Computed values

DFT (r2SCAN) run on Sr4AgIn12 [Im-3m, No. 229] finished: interband contribution to ε2 at 0.5 eV = 126, interband contribution to ε2 at 0.75 eV = 99, interband contribution to ε2 at 1 eV = 50, interband contribution to ε2 at 1.25 eV = 40, interband contribution to ε2 at 1.5 eV = 29, interband contribution to ε2 at 2 eV = 15
DFT (r2SCAN) run on Sr3Ga2Ge4 [C2/m, No. 12] finished: interband contribution to ε2 at 0.5 eV = 11, interband contribution to ε2 at 0.75 eV = 11, interband contribution to ε2 at 1 eV = 12, interband contribution to ε2 at 1.25 eV = 18, interband contribution to ε2 at 1.5 eV = 18, interband contribution to ε2 at 2 eV = 18
r2SCAN+rVV10 run on Y4AsTe3 [Cmmm, No. 65] finished: interband contribution to ε2 at 3 eV = 4.8, interband contribution to ε2 at 5 eV = 9.7
DFT (r2SCAN) run on Ta4CN [C2/m, No. 12] finished: interband contribution to ε2 at 0.5 eV = 26, interband contribution to ε2 at 0.75 eV = 24, interband contribution to ε2 at 1 eV = 24, interband contribution to ε2 at 1.25 eV = 19, interband contribution to ε2 at 1.5 eV = 20, interband contribution to ε2 at 2 eV = 20
DFT (r2SCAN) run on LaYGa6 [P-6m2, No. 187] finished: interband contribution to ε2 at 3 eV = 15, interband contribution to ε2 at 5 eV = 9.8
DFT (r2SCAN) run on Pd3Ag4Au [Immm, No. 71] finished: interband contribution to ε2 at 0.5 eV = 37, interband contribution to ε2 at 0.75 eV = 34, interband contribution to ε2 at 1 eV = 20, interband contribution to ε2 at 1.25 eV = 18, interband contribution to ε2 at 1.5 eV = 16, interband contribution to ε2 at 2 eV = 13
DFT (r2SCAN) run on MnNi3Zn2 [P4/mmm, No. 123] finished: interband contribution to ε2 at 3 eV = 9.6, interband contribution to ε2 at 5 eV = 7.4
DFT (r2SCAN) run on Ni2ZnGa2 [P-3m1, No. 164] finished: interband contribution to ε2 at 3 eV = 15, interband contribution to ε2 at 5 eV = 10
DFT (r2SCAN) run on Ca3Pd2Cu7 [R-3m] finished: interband contribution to ε2 at 0.5 eV = 82, interband contribution to ε2 at 0.75 eV = 41, interband contribution to ε2 at 1 eV = 31, interband contribution to ε2 at 1.25 eV = 19, interband contribution to ε2 at 1.5 eV = 15, interband contribution to ε2 at 2 eV = 11
DFT (r2SCAN) run on CeAu4Si2 [Cmmm] finished: interband contribution to ε2 at 0.5 eV = 50, interband contribution to ε2 at 0.75 eV = 44, interband contribution to ε2 at 1 eV = 35, interband contribution to ε2 at 1.25 eV = 30, interband contribution to ε2 at 1.5 eV = 20, interband contribution to ε2 at 2 eV = 15
DFT (r2SCAN) run on La2Au4InGe3 [P-4m2, No. 115] finished: interband contribution to ε2 at 0.5 eV = 55, interband contribution to ε2 at 0.75 eV = 31, interband contribution to ε2 at 1 eV = 22, interband contribution to ε2 at 1.25 eV = 20, interband contribution to ε2 at 1.5 eV = 22, interband contribution to ε2 at 2 eV = 21
r2SCAN+rVV10 run on Sr2InN [Cmcm, No. 63] finished: interband contribution to ε2 at 3 eV = 8.7, interband contribution to ε2 at 5 eV = 3.3